Calculated properties

triclinic K4Mo2O9 [P1] | HSE06 | unit cell volume (15 atoms) 269.2 Å³
orthorhombic NiFeB2 [Pmn21] | PET-MAD-S 1.6 (machine-learned potential) | unit cell volume (8 atoms) 61.74 Å³ | volume per atom 7.718 Å³
orthorhombic TiW2HfO8 [Cmm2] | revPBE | unit cell volume (24 atoms) 283.3 Å³
tetragonal SnTa [I4/mmm] | PET-OMat-S (machine-learned potential) | conventional cell volume 183.6 Å³ | number of atoms in the cell 8 | volume per atom 22.95 Å³
orthorhombic Au3Ti [Pmmn] | r2SCAN | unit-cell volume 135.5 Å³ | number of formula units Z 2
tetragonal Mo5V4Ta [P4/mmm] | r2SCAN | unit-cell volume 147.8 Å³ | number of atoms in the cell 10
tetragonal SnCaSe2 [P4/mmm] | vdW-DF2 | volume of the unit cell 118.1 Å³ | number of atoms in the cell 4
SrNiPdSn2 [P4/nmm] | PBEsol | cell volume V (Z = 2) 216.5 Å³
orthorhombic Li2SiTe2Se [Cmc21] | r2SCAN | unit cell volume 663.1 Å³ | number of formula units Z 4
monoclinic PbLi2GeTeS2Se [Cm] | MACE-MPA-0 (machine-learned potential) | unit cell volume (Z = 2) 390.7 Å³ | volume per atom 24.42 Å³
orthorhombic SnZrS2Se2 [Pmn21] | PET-OMat-S+D3(BJ) (machine-learned potential) | unit cell volume 289.3 Å³ | number of atoms in the cell 12
BaSi3 [I4/mmm] | r2SCAN | unit cell volume 713.9 Å³ | number of atoms in the cell 32
monoclinic KScS2O8 [Cm] | PBE0 | conventional cell volume 348.7 Å³ | number of atoms in the cell 24
orthorhombic IrRuTiHf [Cmcm] | OFR2 | unit cell volume (Z = 4) 255.7 Å³
cubic LiCsSO4 [F-43m] | SevenNet-l3i5 (machine-learned potential) | unit cell volume (Z = 4) 495.8 Å³
monoclinic Zn2Cd3Se3S2 [Cm] | r2SCAN | unit cell volume (20 atoms) 496.5 Å³ | volume per atom 24.83 Å³
tetragonal InSc [P4/mmm] | r2SCAN | volume of the unit cell (2 atoms) 44.54 Å³
KAgCO3 [Ibca] | r2SCAN | volume of the unit cell 688.3 Å³ | number of atoms in the cell 48
hexagonal AlNi [P-6m2] | r2SCAN | volume of the conventional unit cell 24.33 Å³ | number of atoms in the cell 2 | volume per atom 12.16 Å³
tetragonal Al2RuNb [I-4m2] | PBE | volume of the unit cell 123.8 Å³ | number of atoms in the cell 8
Ag2Al3 [P-3m1] | MACE-MPA-0 (machine-learned potential) | volume of the unit cell (5 atoms) 91.94 Å³ | volume per atom 18.39 Å³
trigonal Se [P3221] | r2SCAN+rVV10 | volume of the conventional unit cell (3 atoms) 80.50 Å³
tetragonal RuNiLaGe2 [I-4m2] | r2SCAN | unit cell volume (Z = 2) 180.9 Å³ | volume per atom 18.09 Å³
monoclinic LuSeO3F [P21/c] | HSE06 | volume of the unit cell (24 atoms) 317.3 Å³
tetragonal WCr2O4Cl4 [I41/amd] | r2SCAN+U | unit cell volume 1131 Å³ | number of atoms in the cell 44
Cr3Si-type AlMo3 | revPBE+D3 | conventional cell volume (8 atoms) 116.8 Å³ | volume per atom 14.60 Å³
monoclinic HgPtC2N2 [P21] | r2SCAN+rVV10 | volume of the unit cell (Z = 2) 248.3 Å³
monoclinic Hf2SnS2Se4 [C2] | rVV10 | cell volume V 459.9 Å³ | number of atoms in the cell 18
orthorhombic UCs2O4 [Cmmm] | PET-OMat-S (machine-learned potential) | unit cell volume (14 atoms) 385.4 Å³
trigonal Zr2PTe2 [P-3m1] | r2SCAN+rVV10 | unit cell volume 127.8 Å³ | number of atoms in the cell 5
hexagonal PdSrP [P-6m2] | r2SCAN+D3(BJ)-ATM+SOC | conventional cell volume 65.26 Å³ | number of formula units Z 1 | volume per atom 21.75 Å³
orthorhombic Sn6NiY2 [Cmmm] | r2SCAN | cell volume V 436.0 Å³ | number of formula units Z 2